Compound, Space group, System, Functional, "Vibrational entropy at 1200 K (SCPH, PBEsol-corrected ML potential) [J/(mol K)]", Temperature from which it is stable by SCPH as relaxed by a learned potential corrected to PBEsol [K]
Ba2CaTeO6, Fm-3m, temperature: 1200, "self-consistent phonons (a learned potential corrected by PBEsol, on DFT's structure as the potential relaxed it when warm)", 562, 290